First-principles data

Formula; Symmetry; System; Functional; Remark; Result
monoclinic germanium arsenide; -; -; r2SCAN+SOC; The undoped crystal's own electrons and holes change the coefficient by 10 μV/K or more up to 10¹⁹ per cm³ at 900 K, and the second set's often at heavier doping and lower temperature too. Those values hang on the gap, and on giving electrons and holes the same relaxation time. r2SCAN usually makes a gap too narrow. HSE06 gives these bands a gap of 0.93 eV; "undoped Seebeck coefficient at 600 K in the density-of-states scattering model -411 μV/K; undoped Seebeck coefficient at 900 K in the density-of-states scattering model -140 μV/K"
monoclinic Te2O5(001)/tetragonal BaO2(110) interface; -; -; r2SCAN+rVV10; -; "work of separation W_sep 0.395 J m-2; shortest interatomic distance across the interface 2.78 Å; dipole-induced potential shift at the interface 1.54 eV"
ScIn2; I41/amd; -; r²SCAN; -; "interband part of Im ε(ω) at a photon energy of 0.5 eV 89; interband part of Im ε(ω) at a photon energy of 0.75 eV 55; interband part of Im ε(ω) at a photon energy of 1 eV 37; interband part of Im ε(ω) at a photon energy of 1.25 eV 30; interband part of Im ε(ω) at a photon energy of 1.5 eV 33; interband part of Im ε(ω) at a photon energy of 2 eV 25"
Sr3Fe2O4Cl2; I4/mmm; -; r2SCAN+U and HSE06; -; frequency of the highest polar LO mode 601 1/cm
MgZnS2; Pmc21; -; HSE; -; calculated band-gap energy 3.86 eV
Pt3TeS8; R-3m; -; HSE; -; "calculated minimum direct band gap 0.72 eV; calculated E_gap with SO coupling 0.74 eV; calculated smallest same-k valence-to-conduction gap with SOC 0.77 eV"
Ca2Ni4AgSb3; P-4m2; on the lattice of Ca2Pd4AgSb3; r²SCAN; doubtful; DOS within ~0.2 eV of EF 0.624 states/eV per atom
Y2ZrS5; Pnma; evaluated at temperature T = 300 K; r²SCAN; -; "phonon frequency below which 50% of the heat is carried 50 1/cm; phonon frequency below which 90% of the heat is carried 141 1/cm"
Cu6CoNi; P-6m2; -; GGA-PBEsol; -; net spin moment 0.21 μB per atom
Ca10Sc2N7; P-3m1; -; r²SCAN; -; bulk modulus K 47 GPa
ScRh2Ga; Fm-3m; -; r²SCAN; -; "occupation n_3d per Sc atom 1.8; centre of gravity of the occupied Sc 3d states with respect to the Fermi energy -3.03 eV; occupation n_4d per Rh atom 8.4; centre of gravity of the occupied Rh 4d states with respect to the Fermi energy -3.00 eV; occupation n_4s per Ga atom 1.2; centre of gravity of the occupied Ga 4s states with respect to the Fermi energy -7.42 eV"
CsTlMn2Cl6; C2/c; -; r2SCAN+U+rVV10; -; "effective mass of electrons at an angle of 14° to the normal of the ab plane 2.0 m0; electron effective mass in a direction tilted 14 degrees from the a axis 3.4 m0; effective electron mass in the b direction 6.4 m0"
GdYCBr2; P3m1; -; HSE; -; calculated minimum direct band gap 1.35 eV
Hf2FePtSb2; I-42d; -; r²SCAN; -; static dielectric constant κ 25.9
C6H8BrNO; P21/c; -; r2SCAN+rVV10; -; "occupation n_2p per C atom 2.8; barycentre of the filled part of the C 2p band referenced to the valence band edge Ev -4.81 eV; occupation n_1s per H atom 0.6; barycentre of the filled part of the H 1s band referenced to the valence band edge Ev -6.62 eV; occupation n_2p per O atom 4.7; barycentre of the filled part of the O 2p band referenced to the valence band edge Ev -5.12 eV"
CGe2Si5; I-42m; applied [110]–[001] shear of +0.75%; evGW0@r2SCAN; -; calculated Eg (direct) 0.910 eV
C8H28Cu2N12O6S6; P-1; -; r2SCAN+rVV10; -; "electron DOS effective mass 15 m0; CB effective density of states at room temperature 1.5e+21 cm^-3; ΔE to next CB 0.60 eV; valence band DOS mass 14 m0; VB effective density of states at room temperature 1.3e+21 cm^-3; energy separation between the two highest valence bands 0.25 eV"
CeV2O6(IO3); Pbcm; -; r²SCAN; -; "occupation n_5d per Ce atom 1.1; barycentre of the filled part of the Ce 5d band referenced to the valence band edge Ev -5.53 eV; occupation n_4f per Ce atom 1.1; barycentre of the filled part of the Ce 4f band referenced to the valence band edge Ev -0.52 eV; occupation n_3d per V atom 2.9; barycentre of the filled part of the V 3d band referenced to the valence band edge Ev -5.73 eV"
Sr9Lu3ScGa2O18; P-3c1; -; PBEsol, at the ground state's structure; -; estimated energy of the trivalent cerium 5d state below the bottom of the conduction band 0.74 eV
CoOs(NH3)6(SCN)6; P-1; -; r2SCAN+rVV10; -; "energy above the convex hull 147 meV per atom; cohesion energy 4.19 eV/atom; D_calc 2.33 g cm⁻³; formation energy per atom including spin-orbit coupling -0.151 eV/atom"
monoclinic GeP; C2/m; holes; HSE06+SOC; -; "thermoelectric power (TEP) at 900 K with doping of 1e+18 per cubic centimetre 578 μV/K; thermoelectric power (TEP) at 900 K with doping of 1e+19 per cubic centimetre 402 μV/K; thermoelectric power (TEP) at 900 K with doping of 1e+20 per cubic centimetre 209 μV/K; thermoelectric power (TEP) at 900 K with doping of 1e+21 per cubic centimetre 54 μV/K"
ZrTiGe; P-62m; -; r²SCAN; -; volume per atom 18.7 Å3/atom
MgBe2HgTe4; P-42m; -; r2SCAN+D3(BJ); -; harmonic average of the effective mass of holes over crystal directions 0.258 m0
Pt6CuZn10; P-31m; -; r²SCAN; -; "intraband plasma frequency 5.55 eV; vF,rms 7.49 ×10⁵ m/s; product of resistivity and mean free path 12.7 ×10⁻¹⁶ Ω m²; smallest principal plasma frequency 5.40 eV; highest plasma frequency ωp in any direction 5.85 eV; electrical resistivity times electron mean free path (ρ·λ) for transport along the best axis 11.4 ×10⁻¹⁶ Ω m²"